Crystal, Space group, Theory, Unit-cell volume (12 atoms) [Å³]
In5GaSb6, "P3m1, #156", PET-OMAD-S+D3(BJ) (machine-learned potential), 388.3